First-principles data

Au4Cd [R-3m]; RPBE; unit cell volume (hexagonal axes, 15 atoms) 289.0 Å³; volume per atom 19.26 Å³
ZnInZr6 [Pm-3, cubic]; rev-vdW-DF2; unit cell volume (Z = 1) 169.6 Å³
AlPt2Sr [R-3m, rhombohedral]; r²SCAN; unit-cell volume (hexagonal axes, Z = 3) 263.3 Å³
Zn2PtNiSr [Cmcm, orthorhombic]; HSE06; conventional cell volume (20 atoms) 377.7 Å³
Li4Ge4Te3Se3 [Cm, monoclinic]; r2SCAN+rVV10; conventional cell volume (28 atoms) 633.4 Å³
C14 HfMn2 [P63/mmc]; PET-OMat (a learned potential that was trained on PBE), at its own relaxed structure and not DFT's; unit cell volume (12 atoms) 168.2 Å³
Sn4Ni15V [P4/mmm, tetragonal]; r²SCAN; cell volume 244.0 Å³; number of formula units Z 1
Pt2P3N [P21]; MS-PBEl; conventional cell volume 168.8 Å³; number of atoms in the cell 12
SnZnCu2O4 [P-3m1, trigonal]; GGA-PBEsol; cell volume V (8 atoms) 103.9 Å³
K2AsO2N3 [Ama2, orthorhombic]; r2SCAN+rVV10; unit-cell volume 540.5 Å³; number of formula units Z 4; volume per atom 16.89 Å³
Co2RuSi6 [P-3m1]; GGA-PBE; unit-cell volume (Z = 1) 122.2 Å³
Ag4NiCa [P-6m2, hexagonal]; BLYP; conventional cell volume (Z = 1) 126.8 Å³; volume per atom 21.13 Å³
Al2ZnPtLa [I4mm, tetragonal]; HSEsol+SOC; unit cell volume (Z = 2) 195.3 Å³
Ti2NF2Br [Pmmm, orthorhombic]; SevenNet-0 (machine-learned potential); unit-cell volume (Z = 1) 87.17 Å³
Zn3CdS4 [I-42m, tetragonal]; Stillinger-Weber (force field); conventional cell volume 336.0 Å³; number of formula units Z 2
Cd2SnSiBi4 [I-4, tetragonal]; SevenNet-l3i5 (machine-learned potential); cell volume V (16 atoms) 609.5 Å³; volume per atom 38.10 Å³